First-principles data

## YAu3 in Pmmn, no. 59
DFT-r2SCAN results
bulk modulus: 112 GPa

## TiNi9Al2 in P4/mmm, no. 123
DFT-r2SCAN results
bulk modulus: 207 GPa

## Ba3BiAs in P21/c
r2SCAN+rVV10 results
bulk modulus: 25 GPa

## TaNb6W3 in P21/m, no. 11
DFT-r2SCAN results
bulk modulus: 213 GPa